Task: estimate the r²SCAN result for Ag7AuSi2O8 in No. 1 (remark: no self-trapped carrier was found).
Answer: stabilization energy due to electron self-trapping 0.00 eV

Q: What does r²SCAN give for YBiSc2(BO3)4 in No. 1?
A: The stabilization energy due to electron self-trapping is 1.30 eV, the electron polaron level depth (E_CBM − ε_pol) is 3.04 eV and the small electron polaron binding energy on a metal or metalloid site is 1.30 eV.